Computed values

Crystal & Symmetry & Method & Result \\
\hline
hexagonal Hf3 N2 Zn1 & #194 & r2SCAN & elastic constant (C11) 338 GPa; elastic constant (C12) 79.2 GPa; elastic constant (C13) 140 GPa; elastic constant (C33) 245 GPa; elastic constant (C44) 98.4 GPa \\
monoclinic Sb1 Se2 Sn1 & #11 & HSE06 & calculated band gap with spin-orbit coupling 0.00 eV \\